CuSr2F6 [Cmce, No. 64], T = 300 K / r2SCAN / phonon thermal conductivity along the a axis 2.4 W/(m K) / lattice thermal conductivity along the b axis 2.6 W/(m K) / c-axis phonon thermal conductivity kph 2.5 W/(m K)
V2BaK4S8 [Ibam, No. 72] / r2SCAN+rVV10 / enthalpy of formation -1.50 eV per atom